DFT results

Crystal  Symmetry  Method  Remark  Result
K2SrSe2O8  R-3m, no. 166  r2SCAN meta-GGA  -  total spin moment 0.00 μB per formula unit
CdI2-type CoBr2  -  BLYP  it relaxed far from the starting structure; in its own antiferromagnetic order  net moment per formula unit 0.00 μB
MgThC  P4/nmm, no. 129  r2SCAN meta-GGA  -  total magnetic moment 0.00 μB/formula unit
Cr2AlC  R-3m  HSE12s  other calculations of this phase find no net moment  net magnetisation per formula unit 5.45 μ_B
Se3I2Br2  P-1, no. 2  r2SCAN+rVV10  -  magnetic moment per formula unit 0.00 μB
Li2EuPb  Fm-3m  r2SCAN meta-GGA  -  net magnetic moment 0.00 μB per formula unit
Sn2Na3C16  C2/m, no. 12  r2SCAN+rVV10  -  total magnetic moment 0.00 μB/formula unit
Cd3Ni7Sr2O14  C2/m, no. 12  r2SCAN meta-GGA  -  total magnetic moment 0.00 μB per formula unit
BiLi3O3  R-3, no. 148  HSEsol  -  total magnetic moment 0.00 μB/formula unit
Ga2Rh5As  Pbam, no. 55  r2SCAN meta-GGA  -  net magnetic moment 0.00 μB/formula unit
Ba3Mg2  P4/mbm  DFT (PBEsol)  -  magnetic moment 0.00 μB/formula unit
LaInNi2O6  R3  r2SCAN meta-GGA  another spin order may be lower  total spin moment per formula unit 2.0 μB
BeAl2SiO6  P-1  r2SCAN+rVV10  -  magnetic moment 0.00 μB per formula unit
MoCdSr2S6  I4/m, no. 87  DFT-LDA  -  total magnetic moment per formula unit 0.00 μB
SnGaMn6C2  P4/mmm, no. 123  DFT (PBEsol)  other calculations of this phase find no net moment  total magnetic moment 7.04 μB per formula unit
KZnCrO4F  P-1  r2SCAN meta-GGA  -  magnetic moment 0.00 μB/formula unit
UPaLiO6  P3112, no. 151  r2SCAN meta-GGA  -  magnetic moment 0.00 μB per formula unit
triclinic WCuO4  P-1, no. 2  revTPSS  in its own antiferromagnetic order  net magnetic moment 0.00 μB/formula unit
Co3(BO3)2  Pnnm  r2SCAN+U  the magnetic order is undecided  total magnetic moment per formula unit 3.00 μB
AlTi8Ge2  C2/m, no. 12  r2SCAN meta-GGA  -  total spin moment 0.00 μB per formula unit
CdCaSe2  P-4m2, no. 115  r2SCAN+rVV10  -  total magnetic moment per formula unit 0.00 μB
Pt6YbTmB2  P4mm, no. 99  DFT (PBE)  4f moments left out  total spin moment 0.27 μB/formula unit
SnNi2Hf2  P42/mnm, no. 136  r2SCAN meta-GGA  -  total magnetic moment 0.00 μB/formula unit
Ba2SiP4  I-42d, no. 122  LAK  -  magnetic moment per formula unit 0.00 μB